- wolframite-type MnMoO4: derived from displacements and Berry phases for the dielectric response (r2SCAN+U+rVV10) frequency of the softest polar mode 147 cm^-1
- Na10Cu5Ti4SnO20 (C2/m): derived from displacements and Berry phases for the dielectric response (r2SCAN+U) frequency of the softest polar mode 133 cm^-1
- Ba2V3O9 (P21): derived from displacements and Berry phases for the dielectric response (r2SCAN+U) frequency of the softest polar mode 45 cm^-1